{"compound": "IrAgS2", "space_group": "R-3m", "method": "r2SCAN meta-GGA", "remark": "doubtful", "electron effective mass m* [m0]": 0.35}